Calculated properties

We ran r2SCAN, harmonic, at constant volume on chalcopyrite-type BeSiP2 and found that its lattice specific heat at 298 K in the harmonic approximation (r2SCAN) is 74.4 J/(mol K). We ran PBEsol+DMFT on Ni6HfGe6 (space group P6/mmm) (-1.5% biaxial strain in the (0001) plane) and found that its electronic specific heat coefficient is 24.41 mJ/(mol K²). When GaNaBr4 (space group Pnma) is calculated with r2SCAN+rVV10, the constant-volume heat capacity (Cv, 50 K) is 78.0 J/(mol K), the constant-volume heat capacity (Cv, 100 K) is 114.6 J/(mol K), the constant-volume heat capacity (Cv, 200 K) is 137.4 J/(mol K), the constant-volume heat capacity (Cv, 298 K) is 144.0 J/(mol K), the constant-volume heat capacity (Cv, 600 K) is 148.2 J/(mol K) and the constant-volume heat capacity (Cv, 1000 K) is 149.4 J/(mol K). When Gd2Ca2O5 (space group C2/m) is calculated with PET-OMat, harmonic, at constant volume, on a structure that the potential relaxed and DFT didn't, the constant-volume heat capacity C_V at 298 K (MLIP, harmonic approximation) is 191.7 J/(mol K). We ran DFT (r2SCAN) on VIrNiS4 (space group Imma) and found that its distance to the convex hull is 30 meV per atom, its E_coh per atom is 4.78 eV atom⁻¹, its total DOS at the Fermi energy is 0.53 per eV per atom, its unrenormalized Sommerfeld coefficient γ_0 is 8.82 mJ/(mol K²), its D_calc is 6.13 g/cm³ and its SOC-corrected formation energy is -0.739 eV atom⁻¹. We ran DFT (r2SCAN) on AgRh2Ca3 (space group P4/mmm) and found that its distance to the convex hull is 64 meV per atom, its E_coh per atom is 3.64 eV atom⁻¹, its total DOS at the Fermi energy is 0.39 per eV per atom, its unrenormalized Sommerfeld coefficient γ_0 is 5.52 mJ/(mol K²) and its D_calc is 5.64 g/cm³. When ordered MgZrGa0.5Al0.5 (space group P-6m2) is calculated with DFT (r2SCAN), the distance to the convex hull is 110 meV per atom, the E_coh per atom is 3.85 eV atom⁻¹, the total DOS at the Fermi energy is 0.29 per eV per atom, the unrenormalized Sommerfeld coefficient γ_0 is 2.07 mJ/(mol K²) and the D_calc is 4.66 g/cm³. When Ca2MgCu3Sn4 (space group P-4m2) is calculated with DFT (r2SCAN), the distance to the convex hull is 50 meV per atom, the E_coh per atom is 3.39 eV atom⁻¹, the total DOS at the Fermi energy is 0.38 per eV per atom, the unrenormalized Sommerfeld coefficient γ_0 is 9.0 mJ/(mol K²), the D_calc is 5.80 g/cm³ and the SOC-corrected formation energy is -0.334 eV atom⁻¹. When Li2MgTl (space group Fm-3m) is calculated with DFT (r2SCAN), the distance to the convex hull is 33 meV per atom, the E_coh per atom is 1.96 eV atom⁻¹, the total DOS at the Fermi energy is 0.29 per eV per atom, the unrenormalized Sommerfeld coefficient γ_0 is 2.72 mJ/(mol K²), the D_calc is 5.35 g/cm³ and the SOC-corrected formation energy is -0.248 eV atom⁻¹. We ran DFT (r2SCAN) on Sr2PtCu2 (space group Immm) and found that its distance to the convex hull is 66 meV per atom, its E_coh per atom is 3.78 eV atom⁻¹, its total DOS at the Fermi energy is 0.49 per eV per atom, its unrenormalized Sommerfeld coefficient γ_0 is 5.75 mJ/(mol K²), its D_calc is 7.37 g/cm³ and its SOC-corrected formation energy is -0.352 eV atom⁻¹. When Sn4Ag3 (space group C2/m) is calculated with DFT (r2SCAN), the distance to the convex hull is 112 meV per atom, the E_coh per atom is 2.98 eV atom⁻¹, the total DOS at the Fermi energy is 0.41 per eV per atom, the unrenormalized Sommerfeld coefficient γ_0 is 6.72 mJ/(mol K²), the D_calc is 7.86 g/cm³ and the SOC-corrected formation energy is 0.114 eV atom⁻¹. When Pd2Ba6S (space group P21/c) is calculated with DFT (r2SCAN), the distance to the convex hull is 98 meV per atom, the E_coh per atom is 3.35 eV atom⁻¹, the total DOS at the Fermi energy is 0.71 per eV per atom, the unrenormalized Sommerfeld coefficient γ_0 is 14.94 mJ/(mol K²) and the D_calc is 4.52 g/cm³. When Ga3Cu4NiCa2 (space group P-4m2) is calculated with DFT (r2SCAN), the distance to the convex hull is 97 meV per atom, the E_coh per atom is 3.54 eV atom⁻¹, the total DOS at the Fermi energy is 0.47 per eV per atom, the unrenormalized Sommerfeld coefficient γ_0 is 11.0 mJ/(mol K²) and the D_calc is 5.96 g/cm³. We ran r2SCAN+rVV10 on non-crystalline Ti0.65Zr0.35Ox (remark: a learned potential made the glass) and found that its vibrational contribution to the entropy at 300 K is 2.12 k_B per atom and its zero-point energy is 72.6 meV per atom. When Ag2GeO3 (space group Cmc21) is calculated with DFT (r2SCAN), the vibrational contribution to the entropy at 50 K is 32.4 J/(mol K), the vibrational contribution to the entropy at 100 K is 72.6 J/(mol K), the vibrational contribution to the entropy at 200 K is 135.0 J/(mol K), the vibrational contribution to the entropy at 298 K is 180.0 J/(mol K), the vibrational contribution to the entropy at 600 K is 273.0 J/(mol K) and the vibrational contribution to the entropy at 1000 K is 346.2 J/(mol K). We ran r2SCAN+rVV10 on non-crystalline Hf0.52Si0.32La0.16O1.92 (remark: a learned potential made the glass) and found that its vibrational contribution to the entropy at 300 K is 2.30 k_B per atom and its zero-point energy is 77.0 meV per atom. We ran DFT (r2SCAN) on Pd3RhLa6 (space group P21/c) and found that its distance to the convex hull is 60 meV per atom, its E_coh per atom is 4.77 eV atom⁻¹, its total DOS at the Fermi energy is 0.87 per eV per atom, its unrenormalized Sommerfeld coefficient γ_0 is 20.5 mJ/(mol K²) and its D_calc is 6.92 g/cm³. We ran DFT (r2SCAN) on IrMg2Li (space group Fm-3m) and found that its distance to the convex hull is 0.0 meV per atom, its E_coh per atom is 3.38 eV atom⁻¹, its total DOS at the Fermi energy is 0.31 per eV per atom, its unrenormalized Sommerfeld coefficient γ_0 is 2.88 mJ/(mol K²), its D_calc is 6.54 g/cm³ and its SOC-corrected formation energy is -0.333 eV atom⁻¹. We ran DFT (r2SCAN) on NbTiSb (space group I4/mmm) and found that its distance to the convex hull is 15 meV per atom, its E_coh per atom is 5.02 eV atom⁻¹, its total DOS at the Fermi energy is 0.60 per eV per atom, its unrenormalized Sommerfeld coefficient γ_0 is 4.23 mJ/(mol K²), its D_calc is 7.40 g/cm³ and its SOC-corrected formation energy is -0.465 eV atom⁻¹. When Hf4NiAs (space group P4/mcc) is calculated with PBEsol+DMFT, the electronic specific heat coefficient is 11.112 mJ/(mol K²). We ran r2SCAN+U on MnMgP4O12 (space group C2/c) and found that its constant-volume heat capacity (Cv, 50 K) is 40 J/(mol K), its constant-volume heat capacity (Cv, 100 K) is 110 J/(mol K), its constant-volume heat capacity (Cv, 200 K) is 218 J/(mol K), its constant-volume heat capacity (Cv, 298 K) is 283 J/(mol K), its constant-volume heat capacity (Cv, 600 K) is 380 J/(mol K) and its constant-volume heat capacity (Cv, 1000 K) is 419 J/(mol K). We ran PBEsol+DMFT on GaRuSr2 (space group R3m) (at 4.5 GPa) and found that its electronic specific heat coefficient is 10.288 mJ/(mol K²). We ran PET-OMat, harmonic, at constant volume, on a structure that the potential relaxed and DFT didn't on CuMoCa2 (space group Pmma) and found that its constant-volume heat capacity C_V at 298 K (MLIP, harmonic approximation) is 96.0 J/(mol K). We ran r2SCAN+rVV10 on BiSn2Sr2 (space group Cmmm) and found that its distance to the convex hull is 63 meV per atom, its E_coh per atom is 3.40 eV atom⁻¹, its total DOS at the Fermi energy is 0.29 per eV per atom, its unrenormalized Sommerfeld coefficient γ_0 is 3.45 mJ/(mol K²), its D_calc is 6.23 g/cm³ and its SOC-corrected formation energy is -0.722 eV atom⁻¹.